First-principles data

[BSE on r²SCAN] ErAgS2 [I4_1md, tetragonal]: linear dichroism at the S 1s absorption edge = 0.10 Mb, energy of the first S K-edge peak below the conduction band minimum (BSE) = -1.1 eV